| compound | symmetry | system | method | θ_D^el [K] |
|---|---|---|---|---|
| Zr2GaC | R-3m, no. 166 | - | PBEsol | 458.1 |
| ordered Sc0.5In0.25Al0.25N | Pm, no. 6 | - | PBEsol | 479.1 |
| Zn2GeTe4 | I-4, no. 82 | - | HSEsol | 213.6 |
| Ta5Ru | C2/m, no. 12 | - | HSE06 | 309.1 |
| MgTi2W | P4/mmm, no. 123 | - | PBEsol | 333.8 |
| CsC2N5 | C2/c | - | PBEsol | 186.1 |
| ordered Cd0.25Zn0.75Se0.25Te0.25S0.5 | Pmm2, no. 25 | - | HSE06 | 262.4 |
| Y2PtN2 | I4/mmm, no. 139 | - | PBEsol | 434.6 |
| Pd2B | Pnnm, no. 58 | - | HSE06 | 344.0 |
| SrCa2TeO6 | R-3 | - | PBEsol | 474.8 |
| TiPt2 | Cmcm, no. 63 | - | r2SCAN | 209.9 |
| CoPdB2 | P2_1/c, no. 14 | periodic 2/2 multilayer | r2SCAN | 457.5 |